First-principles data

formula	space group	system	functional	remark	result
TiTaMoRu	F-43m, cubic	-	r2SCAN meta-GGA	-	interband part of Im ε(ω) at a photon energy of 3 eV 26; interband part of Im ε(ω) at a photon energy of 5 eV 18
Sc13Co2	P-1, triclinic	-	r2SCAN meta-GGA	-	average Bader charge of Sc 0.62 e; average Bader charge of Co -3.47 e
K3Np2PuTe6	C2/m, monoclinic	-	r2SCAN+rVV10	-	E_above_hull 0.0 meV atom⁻¹; cohesive energy 4.06 eV per atom; ρ_calc 6.04 g cm⁻³; ΔHf (incl. SOC) -1.398 eV per atom
CaCuCo2F8	Cmmm, orthorhombic	-	r2SCAN+U	-	Vzz(Ca) 2.96 ×10²¹ V/m²; quadrupole asymmetry parameter for calcium 0.96; Ca quadrupolar coupling constant CQ (absolute value) 2.92 MHz; highest Ca NQR frequency 0.563 MHz; Vzz(Cu) -27.3 ×10²¹ V/m²; quadrupole asymmetry parameter for copper 0.01
BaZn2O3	Immm	interstitial Zn, in the growth that favours it most	r2SCAN with HSE06 band edges	-	formation energy E_f of the defect with charge 0 for a Fermi level at the top of the valence band 5.18 eV
WO2F2	Cmcm	electrons	HSE06 with spin–orbit coupling	-	largest ratio of power factor to scattering time at room temperature 14 ×10¹⁰ W/(m K² s); largest ratio of power factor to scattering time at 600 K 25 ×10¹⁰ W/(m K² s); largest ratio of power factor to scattering time at 900 K 37 ×10¹⁰ W/(m K² s)
brownmillerite Sr2In2O5	Ima2, orthorhombic	-	r2SCAN+rVV10	-	bulk elastic modulus 114 GPa
C30H22N2O2S4	P-1, triclinic	-	r2SCAN+rVV10	-	average Bader charge of C 0.09 e; average Bader charge of H 0.05 e; average Bader charge of O -1.20 e; average Bader charge of N -1.29 e; average Bader charge of S 0.26 e
MgLaLuO4	Aem2	-	r2SCAN meta-GGA	-	lattice parameter a 5.567 Å; b-axis lattice constant 5.415 Å; c-axis length 11.91 Å; ρ_calc 7.441 g cm⁻³; mean NN distance 2.075 Å
Li7FeO5F	P1	-	r2SCAN+U shifted to the HSE06 gap	-	calculated excess of the optical onset over the energy gap 0.10 eV; direct-transition absorption onset at α = 10 × 10⁴ cm⁻¹ 2.33 eV; direct-transition absorption coefficient α(589 nm) 0.00 per μm; theoretical maximum power conversion efficiency of a 0.5 μm thick solar cell from direct absorption 15.3 %
BaOsO3	Pm-3m, cubic	under an applied pressure of 12 GPa	DFT (PBEsol)	without LO-TO splitting	top zone-centre optical mode 693 1/cm
calcium zirconate (001) (Pnma) on rubidium chloride (110) (Fm-3m)	-	-	r2SCAN+rVV10	-	interface separation energy 0.48 J/m^2; closest atomic contact across the interface 2.81 Å; interface dipole 1.20 eV
Li2RhIr	P-6m2, hexagonal	-	r2SCAN+rVV10	-	atomic volume 13 Å^3/atom
non-crystalline Si0.42Al0.39B0.19Ox	-	-	r2SCAN with HSE06's shift	a learned potential made the glass	calculated Tauc band gap 6.732 eV; refractive index at a wavelength of 633 nm 1.523
NdCoSi3	I4mm, tetragonal	-	r2SCAN meta-GGA	-	N_5d(EF) of Nd in states/(eV·Nd atom) 0.25; N_3d(EF) of Co in states/(eV·Co atom) 0.50; N_3p(EF) of Si in states/(eV·Si atom) 0.22
Sr6Ca2La	P-1, triclinic	-	r2SCAN meta-GGA	-	ρ_calc 2.70 g cm⁻³